Simulation summary

compound  symmetry  case  theory  remark  electronic heat capacity coefficient γ [mJ/(mol K²)]
Rh7Ni2(0001) surface  P-31m, No. 162  thickness t = 12.8 Å  PBEsol+DMFT  -  64.674
Co6Sn5Al  Cmmm, No. 65  -  PBEsol+DMFT  -  66.38
TiPt3Se6Te2  P3m1  on the lattice of HfPt3Se6Te2  PBEsol+DMFT  -  10.45
Fe2PdMn6  C2/m, No. 12  (001) biaxial strain, ε = +1.6%  PBEsol+DMFT  not the ground state  98.55
V2Al  I4/mmm  -  PBEsol+DMFT  -  8.175
VFeCoNi  Pmmm, No. 47  same cell size and shape as VRuCoNi  PBEsol+DMFT  -  27.152
Sc5CoGa4  P4/mmm, No. 123  (001) biaxial strain, ε = -1%  PBEsol+DMFT  -  18.59
Ba3Cu2O6  I4/mmm, No. 139  -  PBEsol+DMFT  -  18.44
Ti3Cu4  I4/mmm  -2.4% uniaxial strain along [001], other dimensions held  PBEsol+DMFT  -  15.113
HfZr2MoN4  P2/m, No. 10  -  PBEsol+DMFT  -  6.288
Co2NiIr2Al5  P1  P1 order  PBEsol+DMFT  -  13.45
TiIrCoSi(110) surface  F-43m, No. 216  thickness t = 4.2 Å  PBEsol+DMFT  not the ground state  11.092
MnFe2Co3Si6  C2/m, No. 12  -  PBEsol+DMFT  -  35.50
Zn3CuS4  P-43m, No. 215  +2% [111] uniaxial strain  PBEsol+DMFT  -  7.704
Zr2OsCo  R-3m  +1.5% biaxial strain in the (110) plane  PBEsol+DMFT  not the ground state  19.152
Ni3Sn-type Ti3In  -  -  PBEsol+DMFT  -  12.044
WNi4Al3  I4/mmm, No. 139  -  PBEsol+DMFT  -  11.680
Mo5Co  Cmmm, No. 65  -  PBEsol+DMFT  -  42.210
oP10-chromium tetraboride (CrB4)  -  -  PBEsol+DMFT  -  1.160
Zr5RuCo4  P4/mmm, No. 123  -  PBEsol+DMFT  -  43.38
Ni2CuSe6  C2/m, No. 12  -  PBEsol+DMFT  -  10.431
ordered Ba0.5Ca0.5Rh2In  P2/m, No. 10  (001) biaxial strain, ε = +1.2%  PBEsol+DMFT  -  9.460
Ni4AuAl3  P4/mmm  -  PBEsol+DMFT  -  10.840
Ni6SiSb  P4/mmm, No. 123  -  PBEsol+DMFT  -  10.744
BaIrNiAs2(100) surface  I-4m2, No. 119  thickness t = 6.0 Å  PBEsol+DMFT  -  4.605
CuPt3Co4O8  R-3m, No. 166  -  PBEsol+DMFT  -  3.98
ZrTiTa2Si2  P4mm  -  PBEsol+DMFT  -  8.058
V2Hf2S5Se3  Pm  -  PBEsol+DMFT  -  44.00
niobium(II) sulfide (NbS)  P-6m2, No. 187  (0001) biaxial strain, ε = +2.25%  PBEsol+DMFT  -  3.910
Nb2SiC  P63/mmc, No. 194  (0001) biaxial strain, ε = -1%  PBEsol+DMFT  -  3.508
Ru2Rh2Co  Immm, No. 71  -  PBEsol+DMFT  -  23.050
NbPd  P4/nmm, No. 129  -  PBEsol+DMFT  -  4.452